Calculated properties

ErPdSb in F-43m
functional: BEEF-vdW
cell volume V: 287.3 Å³
number of atoms in the cell: 12

TlO in I4/mmm
functional: BEEF-vdW
cell volume V (8 atoms): 175.9 Å³

Ag4Br3Cl in Pm-3m
functional: GFN1-xTB (tight binding)
cell volume V: 195.0 Å³
number of formula units Z: 1
volume per atom: 24.37 Å³

KPt2Ge2 in I4/mmm
functional: r²SCAN
cell volume V: 225.6 Å³
number of atoms in the cell: 10

Pd2SnBi2 in P-3m1
functional: r²SCAN+rVV10
cell volume V: 122.1 Å³
number of atoms in the cell: 5

LiSr2ReO6 in I4/m
functional: r²SCAN
cell volume V (Z = 2): 243.4 Å³

NpN2 in Fm-3m
functional: rMS-RPBEl
cell volume V: 140.1 Å³
number of atoms in the cell: 12

MoW3Ru10Cu2 in Imm2
functional: GGA-PBEsol
cell volume V (32 atoms): 435.9 Å³
volume per atom: 13.62 Å³

Au3In in Pmmn
functional: SevenNet-0 (machine-learned potential)
cell volume V (8 atoms): 152.2 Å³
volume per atom: 19.02 Å³

AgAl in P2/m
functional: EAM (force field)
remark: doubtful: it relaxed to a cell whose proportions differ from the given one's by over 8%
cell volume V: 100.1 Å³
number of formula units Z: 3
volume per atom: 16.68 Å³

rhombohedral Ni3Se2 in R32
functional: r²SCAN
cell volume V (hexagonal axes, Z = 3): 222.9 Å³

Sc3C2Sb in P63/mmc
functional: r²SCAN
cell volume V: 198.8 Å³
number of formula units Z: 2
volume per atom: 16.57 Å³

TaMoZnPt in Pmmm
functional: r²SCAN+SOC
cell volume V: 61.61 Å³
number of atoms in the cell: 4

VPd2Au in P4/mmm
functional: r²SCAN
cell volume V (4 atoms): 61.32 Å³

Ti2Rh2Zn3 in C2/m
functional: r²SCAN
cell volume V: 206.4 Å³
number of atoms in the cell: 14

Sc5Ni2Cu in I4/mcm
functional: r²SCAN
cell volume V: 593.3 Å³
number of formula units Z: 4

Co4Pt5In in P4/mmm
functional: PET-OMat-S (machine-learned potential)
cell volume V (Z = 1): 143.7 Å³

TiV2C2 in C2/m
functional: GGA-PBEsol
remark: doubtful: it relaxed to a cell whose proportions differ from the given one's by over 8%
cell volume V (10 atoms): 108.3 Å³

AlBN2 in R3m
functional: PET-OMat-S (machine-learned potential)
cell volume V (hexagonal axes, 24 atoms): 198.9 Å³

Tm2Co17B3 in R-3m
functional: GGA-PBE
cell volume V (hexagonal axes, Z = 3): 775.5 Å³

CaMgGa2 in I-42d
functional: r²SCAN+rVV10
cell volume V (16 atoms): 416.8 Å³
volume per atom: 26.05 Å³

AgI in Cmme
functional: rVV10
cell volume V (8 atoms): 278.9 Å³
volume per atom: 34.87 Å³

MoV2N in P4/nmm
functional: GGA-PBEsol
cell volume V: 91.04 Å³
number of atoms in the cell: 8
volume per atom: 11.38 Å³

ScZr8 in P6/mmm
functional: r²SCAN
cell volume V (9 atoms): 207.8 Å³